compound & symmetry & method & remark & result \\
\hline
Ni$_2$Al & P6$_4$22 & r2SCAN & - & total spin moment 0.00 μB/formula unit \\
La$_2$Ni$_3$Ge & P$\bar{6}$m2 & r2SCAN & the magnetic order is undecided & magnetic moment per formula unit 0.46 μB \\
TaCr$_2$B$_6$ & P6/mmm & r2SCAN & - & magnetic moment per formula unit 0.00 μB \\
MnRuRhGe & P4/nmm & r2SCAN & - & magnetic moment 4.1 μB/formula unit \\